r2SCAN, from the Fermi surface run on TiZr3N4 [R-3m] finished: mean plasma frequency = 6.79 eV
r2SCAN, from the Fermi surface run on ScBaSb2 [P21/c] finished: mean plasma frequency = 2.02 eV
r2SCAN, from the Fermi surface run on Nb5Ge3 [I4/mcm] finished: mean plasma frequency = 2.81 eV
r2SCAN, from the Fermi surface run on Hf3ScN4 [Pm-3m] finished: mean plasma frequency = 8.02 eV
r2SCAN+rVV10, from the Fermi surface run on Sn3SbTe2 [Immm] finished: mean plasma frequency = 5.05 eV
r2SCAN+rVV10, from the Fermi surface run on SnIn3 [Pm-3m] finished: mean plasma frequency = 9.99 eV
r2SCAN, from the Fermi surface run on ZrS [P4/nmm] finished: mean plasma frequency = 5.89 eV